Computed values

crystal	symmetry	theory	net spin moment [μB/atom]
Ce₂PaS₆	Immm	r²SCAN	0.0
Ni₃Pt₁₂Cu	P4/mmm	r²SCAN	0.0